Simulation summary

formula	symmetry	theory	energy above hull [meV/atom]	cohesive energy [eV/atom]	states at Fermi level [per eV per atom]	unenhanced Sommerfeld coefficient [mJ/(mol K²)]	density [g/cm³]	formation energy with spin-orbit coupling [eV/atom]
CoHf4	I4/m	r2SCAN	71	6.13	0.98	11.60	12.98	-0.099